Simulation summary

| Formula | Space group | Functional | Remark | ΔE_f [eV/atom] |
|---|---|---|---|---|
| In2N | P-4m2 | DFT (r2SCAN) | - | 0.0 |
| LaIr6Si4 | P-6m2 | DFT (r2SCAN) | - | -0.9 |
| Zr4IrGa | P4/mcc, no. 124 | DFT (r2SCAN) | - | -0.6 |
| Zr4PdZn | P4/mmm | optB88-vdW | - | -0.4 |
| Ni4BP | P4/mmm, no. 123 | DFT (LDA) | - | -0.4 |
| VRuO4 | Cmmm, no. 65 | mBEEF | doubtful: the cells may be in different spin or electronic states, so their differences needn't come from the stated change | -1.9 |
| Ti3Pt3Sn2Si | P3m1, no. 156 | DFT (LDA) | doubtful: it includes the strain energy of another functional's geometry | -0.9 |
| ScHfIr2 | P4/mmm, no. 123 | DFT (r2SCAN) | - | -1.1 |